According to r2SCAN, La₃Mg₅ (space group Im-3m) has a DOS at EF of 0.83 per eV per atom.
According to r²SCAN+U, BaMnV₂O₈ (space group C2/m) has an electron effective mass along b of 1.7 m_e, an electron effective mass at 17° from the a axis of 6.0 m_e and an electron effective mass at 17° from the normal to the ab plane of 11 m_e.
According to r²SCAN+rVV10, CsVOCl₄ (space group C2) has an elastic stiffness constant C11 of 24.9 GPa, an elastic stiffness constant C12 of 8.8 GPa, an elastic stiffness constant C13 of 6.7 GPa, an elastic stiffness constant C22 of 15.9 GPa, an elastic stiffness constant C23 of 15.3 GPa and an elastic stiffness constant C33 of 26.6 GPa.
At the r2SCAN level, Sc₄Zr₃O₁₂ (scandium zirconate) (space group P-1) (temp. 300 K) shows a phonon frequency at which cumulative κ_lat reaches 50% of the total of 59 cm^-1 and a phonon frequency at which cumulative κ_lat reaches 90% of the total of 190 cm^-1.
At the r2SCAN level, Ta₂S (space group Pbcm) (temp. 300 K) (remark: metallic, and in good metals electrons carry most of the heat; the lattice part leaves out scattering by electrons, so may be too high) shows an intragranular κ_lat along the a axis (grain size 100 nm) of 4.8 W/mK, a b-axis lattice thermal conductivity of a single 100 nm grain of 7.3 W/mK and a κL along c in a single 100 nm grain of 2.6 W/mK.
According to r2SCAN, HfZn₁₂ (space group I4/mmm) has an imaginary part of the dielectric constant due to interband transitions at 3 eV of 29 and an imaginary part of the dielectric constant due to interband transitions at 5 eV of 5.2.
According to TASK, Ti3Sn2O10 (space group Cmm2) has a theoretical direct–fundamental bandgap difference (TASK) of 0.00 eV.
According to r²SCAN+rVV10, Y₆Sb₅Se (space group C2/m) has a shortest Y–Se bond length of 3.02 angstrom and a shortest Y–Sb bond length of 3.06 angstrom.
At the r2SCAN level, the (411) surface of Pt8Be (space group I4/mmm) shows a surface energy of 1.80 J m-2.
According to r2SCAN, a neutral missing nitrogen atom (v_N) in ScTi₂N₂ (space group Immm) (N-rich chemical potentials) has a formation enthalpy of 4.63 eV.
According to mBEEF, PdRu₇Si₄ (space group I-42m) has a volume of 14.4 A^3/atom.
According to HSE06, Hg₆ZnCdTe₈ (space group P1) (remark: doubtful: it includes the strain energy of another functional's geometry) has a mixing energy relative to Hg₃ZnTe₄ and Hg₃CdTe₄ in the Pc structure of 0.554 meV/atom.